First-principles data

HSE06 with spin–orbit coupling run on hexagonal LaTeF (space group P6₃/mmc, no. 194), p-type carriers finished: Seebeck coefficient at 900 K and a carrier concentration of 1e+18 cm⁻³ = 586 μV/K, Seebeck coefficient at 900 K and a carrier concentration of 1e+19 cm⁻³ = 390 μV/K, Seebeck coefficient at 900 K and a carrier concentration of 1e+20 cm⁻³ = 215 μV/K, Seebeck coefficient at 900 K and a carrier concentration of 1e+21 cm⁻³ = 103 μV/K
r2SCAN with spin–orbit coupling run on Li2O2 (space group C2/m), electrons finished: Seebeck coefficient at 900 K and a carrier concentration of 1e+18 cm⁻³ = -711 μV/K, Seebeck coefficient at 900 K and a carrier concentration of 1e+19 cm⁻³ = -513 μV/K, Seebeck coefficient at 900 K and a carrier concentration of 1e+20 cm⁻³ = -316 μV/K, Seebeck coefficient at 900 K and a carrier concentration of 1e+21 cm⁻³ = -136 μV/K
HSE06 with spin–orbit coupling run on rhombohedral Rb₅InPb₈ (space group R3̄m, no. 166), CB electrons finished: Seebeck coefficient at 900 K and a carrier concentration of 1e+18 cm⁻³ = -42 μV/K, Seebeck coefficient at 900 K and a carrier concentration of 1e+19 cm⁻³ = -165 μV/K, Seebeck coefficient at 900 K and a carrier concentration of 1e+20 cm⁻³ = -264 μV/K, Seebeck coefficient at 900 K and a carrier concentration of 1e+21 cm⁻³ = -87 μV/K
r2SCAN with spin–orbit coupling run on orthorhombic InSiP₃ (space group Pnma, no. 62), p-type carriers (remark: The undoped crystal's own electrons and holes change the coefficient by 10 μV/K or more up to 10¹⁸ per cm³ at 300 K, up to 10¹⁹ at 600 K and up to 10²⁰ at 900 K, and the second set's often at heavier doping and lower temperature too. Those values, of which some even have their sign reversed, hang on the gap, and on giving electrons and holes the same relaxation time. r2SCAN usually makes a gap too narrow. HSE06 gives these bands a gap of 0.50 eV) finished: Seebeck coefficient at 900 K and a carrier concentration of 1e+18 cm⁻³ = -27 μV/K, Seebeck coefficient at 900 K and a carrier concentration of 1e+19 cm⁻³ = 10 μV/K, Seebeck coefficient at 900 K and a carrier concentration of 1e+20 cm⁻³ = 156 μV/K